Within rVV10, ordered Ta0.5Nb0.5S2 (P-3m1) ((2,2) superlattice) is found to have a heat of formation of -1.16 eV per atom. Within r²SCAN, FePt8Cu2 (C2/m) is found to have a heat of formation of -0.17 eV per atom. Within r²SCAN, Ni5B3 (I4/mcm) is found to have a heat of formation of -0.25 eV per atom. ordered TiPtGe0.5Si0.5 (R3m) was studied in vdW-DF-cx, where its heat of formation equals -0.88 eV per atom. Ca7Ta16PoO48 (Pm) was studied in r2SCANh, where its heat of formation equals -3.19 eV per atom. Within HSE06, WCu2Zn (P4/mmm) is found to have a heat of formation of 0.18 eV per atom. Within r²SCAN, CsK2Ga9 (I-4m2) is found to have a heat of formation of -0.22 eV per atom. Within SevenNet-l3i5 (machine-learned potential), Sn2Bi2S5 (Cm) is found to have a heat of formation of -0.36 eV per atom.